r2SCAN run on Y3VO7 (C2221), (001) surface, ending in O over O and YV and, on the other side, ending in Y over 3 O finished: surface energy averaged over both terminations = 1.27 J/m^2, energy of occupied surface states above the valence band maximum = 0.36 eV, isotropic part of the mean tensile surface stress = 1.2 N/m
r2SCAN run on Fe7Co (Immm), (001) surface, ending in FeCo over 2 Fe and, on the other side, ending in 2 Fe over 2 Fe and 2 Fe finished: surface energy averaged over both terminations = 2.62 J/m^2, isotropic part of the mean tensile surface stress = 2.0 N/m
r²SCAN+rVV10 run on (1 0 0) BiIn3Te surface (P21/m), In termination above Bi and, on the other side, In termination above Te finished: surface energy averaged over both terminations = 0.39 J/m^2, isotropic part of the mean tensile surface stress = 0.1 N/m
r²SCAN+rVV10 run on (1 0 1) BiSr4AsO surface (I4mm), Sr termination above As and, on the other side, SrO termination above Sr finished: surface energy averaged over both terminations = 0.75 J/m^2, isotropic part of the mean tensile surface stress = 0.4 N/m
r²SCAN+rVV10 run on (0 0 1) monoclinic MnSb2S4 surface, S termination above Sb finished: surface energy averaged over both terminations = 0.20 J/m^2, isotropic part of the mean tensile surface stress = 0.2 N/m
r2SCAN run on (0 1 0) NbNa3S4 surface (Fdd2), S termination above NaS3 and, on the other side, S termination above S, S and Na finished: surface energy averaged over both terminations = 0.28 J/m^2, energy of occupied surface states above the valence band maximum = 0.28 eV, isotropic part of the mean tensile surface stress = 0.3 N/m
r2SCAN run on Y3Pd3InAl2 (Amm2), (011) surface, ending in YAl over Pd and, on the other side, ending in In over Pd finished: surface energy averaged over both terminations = 1.33 J/m^2, isotropic part of the mean tensile surface stress = 0.9 N/m